## Sc2AlSb3 (P-6m2)
vdW-DF-cx results
unit cell volume: 150.3 Å³
number of formula units Z: 1

## O6 Tl3 Y1 (Ia-3, No. 206)
r²SCAN results
unit cell volume: 1202 Å³
number of atoms in the cell: 80

## InGa3AsSb3 (Pm)
LDA results
volume of the conventional unit cell: 222.6 Å³
number of formula units Z: 1

## As1 Na1 O6 Rh2 (C2/m, No. 12)
r²SCAN results
cell volume V (Z = 2): 255.6 Å³

## fcc cobalt metal
LDA results
unit cell volume (4 atoms): 40.41 Å³

## Hf1 Nb1 Si4 Ti2 (Pmmm, No. 47)
PET-OMat-S (machine-learned potential) results
volume of the conventional unit cell (Z = 1): 126.6 Å³

## Ag1 Be1 Ga1 S3 (P-1, No. 2)
PBEsol results
unit cell volume (Z = 2): 233.7 Å³

## LiC6 (P6/mmm)
SevenNet-0 (machine-learned potential) results
unit-cell volume: 59.40 Å³
number of atoms in the cell: 7

## Y3Sc3Ga2N8 (R3m)
r²SCAN results
unit cell volume (hexagonal axes): 579.4 Å³
number of formula units Z: 3

## TiNbMoCu (F-43m)
r2SCAN+SOC results
volume of the conventional unit cell: 248.3 Å³
number of atoms in the cell: 16

## Lu1 O8 Sc1 Ta2 (I-4m2, No. 119)
LDA results
volume of the conventional unit cell (24 atoms): 315.4 Å³
volume per atom: 13.14 Å³

## Ag1 Al4 Cu3 Ta4 (P2/m, No. 10)
EAM (force field) results
remark: doubtful: it relaxed to a cell whose proportions differ from the given one's by over 8%
unit-cell volume: 189.7 Å³
number of atoms in the cell: 12